## LiMgAg3 (space group P21/m)
r²SCAN, from the Fermi surface results
mean plasma frequency: 6.99 eV

## CoTaTe5 (space group Cmcm)
r²SCAN+rVV10, from the Fermi surface results
mean plasma frequency: 2.85 eV

## Po5Te4I (space group I4/mmm)
r²SCAN+rVV10, from the Fermi surface results
mean plasma frequency: 8.28 eV

## SnBi2Sb2 (space group P-3m1)
r²SCAN, from the Fermi surface results
mean plasma frequency: 2.43 eV

## Hf2Ge (space group I4/mcm)
r²SCAN, from the Fermi surface results
mean plasma frequency: 3.79 eV